Ni3InN in Pm-3m
functional: TPSS
calculated band gap: 0.00 eV